Q: What does r2SCAN+rVV10, against HSE06's band edges give for interstitial N in Cu2SiTe3 in Cc?
A: The defect's deepest level, from the nearer band edge is 0.40 eV.

Q: What does r2SCAN+rVV10, against HSE06's band edges give for N_O in Li6ZnO4 in P4_2/nmc?
A: The defect's deepest level, from the nearer band edge is 2.69 eV, the defect's donor level, below the conduction-band bottom is 4.49 eV and the dopant acceptor level above the valence-band top is 2.69 eV.

Task: estimate the r2SCAN+rVV10, against HSE06's band edges result for Ga_Ge in Ge4SeS3 in P-1.
Answer: defect's deepest level, from the nearer band edge 0.55 eV, defect's acceptor level, above the valence-band top 0.55 eV, defect's classical barrier to capture 0.50 eV and peak energy of the acceptor's emission 0.78 eV

Q: What does r2SCAN, against HSE06's band edges give for Y_V in ilmenite-type CuVO3 in R-3?
A: The defect's deepest level, from the nearer band edge is 0.27 eV.